Formula	Space group	Theory	Result
C6H6OS4	Cc	r²SCAN+rVV10	n-type DOS effective mass 5.4 m_0; effective density of states for electrons at T = 300 K 3.1e+20 per cm³; gap to the next-higher conduction band 0.00 eV; valence-band hole effective mass 3.5 m_0; hole DOS effective mass 5.3 m_0; Nv at 300 K 3.1e+20 per cm³
trigonal PaPdGeH	P3m1, #156	r²SCAN	n-type DOS effective mass 12 m_0; effective density of states for electrons at T = 300 K 1.1e+21 per cm³; gap to the next-higher conduction band 0.14 eV; valence-band hole effective mass 1.1 m_0; hole DOS effective mass 4.1 m_0; Nv at 300 K 2.1e+20 per cm³
trigonal Gd6ZnSi2S14	P3, #143	r²SCAN	n-type DOS effective mass 1.9 m_0; effective density of states for electrons at T = 300 K 6.4e+19 per cm³; energy separation to the next conduction band of the same spin 0.15 eV; spin splitting between the conduction band edges 0.01 eV; valence-band hole effective mass 3.4 m_0; hole DOS effective mass 3.4 m_0
monoclinic RbLi2IBr2	P21/m, #11	r²SCAN+rVV10	n-type DOS effective mass 0.37 m_0; effective density of states for electrons at T = 300 K 5.7e+18 per cm³; gap to the next-higher conduction band 0.63 eV; valence-band hole effective mass 1.9 m_0; hole DOS effective mass 2.7 m_0; Nv at 300 K 1.1e+20 per cm³
monoclinic Zn3GeTe2F6	C2, #5	r²SCAN	n-type DOS effective mass 0.23 m_0; effective density of states for electrons at T = 300 K 2.7e+18 per cm³; gap to the next-higher conduction band 0.95 eV; valence-band hole effective mass 0.57 m_0; hole DOS effective mass 2.1 m_0; Nv at 300 K 7.7e+19 per cm³
triclinic V4O7F5	P1, #1	r²SCAN+U	n-type DOS effective mass 7.9 m_0; effective density of states for electrons at T = 300 K 5.6e+20 per cm³; energy separation to the next conduction band of the same spin 0.51 eV; valence-band hole effective mass 49 m_0; hole DOS effective mass 20 m_0; Nv at 300 K 2.3e+21 per cm³
monoclinic Ba4As2O	P21/m, #11	r²SCAN+rVV10	n-type DOS effective mass 0.37 m_0; effective density of states for electrons at T = 300 K 5.7e+18 per cm³; gap to the next-higher conduction band 0.50 eV; valence-band hole effective mass 0.58 m_0; hole DOS effective mass 1.4 m_0; Nv at 300 K 4e+19 per cm³
rhombohedral Li4CuI5	R3m, #160	r²SCAN+rVV10	n-type DOS effective mass 0.41 m_0; effective density of states for electrons at T = 300 K 6.7e+18 per cm³; gap to the next-higher conduction band 1.20 eV; valence-band hole effective mass 1.2 m_0; hole DOS effective mass 2.4 m_0; Nv at 300 K 9.5e+19 per cm³